Task: estimate the r2SCAN result for monoclinic Am3Ga4LaO12 (#6).
Answer: formation energy from the elements -2.7 eV per atom

Task: estimate the r2SCAN result for cubic GaMn2Ta (110) (#225).
Answer: E_vac − EF 4.5 eV

Q: What does r2SCAN with HSE06 band edges give for the N(O) defect in monoclinic GaLiO8W2 (#13) (Wyckoff position 4g (0.39, 0.12, 0.91), chemical potential limit giving the lowest defect formation energy) (remark: further charges may be stable)?
A: The ΔEf(q = +3) with the Fermi energy at the VBM is -1.48 eV, the ΔEf(q = +1) with the Fermi energy at the VBM is 1.47 eV, the ΔEf(q = 0) with the Fermi energy at the VBM is 3.11 eV and the ΔEf(q = -1) with the Fermi energy at the VBM is 5.12 eV.

Task: estimate the r2SCAN+rVV10 result for Hf2Si(101) grown on MgGeN2(100).
Answer: minimum interfacial distance 1.91 Å and interfacial dipole -0.39 eV

Q: What does r2SCAN+rVV10 give for Sr2YbS3 (P-3m1)?
A: The R at λ = 450 nm is 15 %, the R at λ = 550 nm is 13 %, the R at λ = 633 nm is 13 % and the R at λ = 650 nm is 14 %.

Task: estimate the r2SCAN result for TiNb2Pt (P42/mmc).
Answer: ρ(300 K) 42 μΩ·cm

Q: What does r2SCAN give for DyPd2Sn (Fm-3m) (remark: 4f levels left out)?
A: The calculated band gap is 0.0 eV.

Q: What does HISS give for Zr2Sn3S7Se3 (Cm)?
A: The conduction-band effective mass is 0.78 m_e.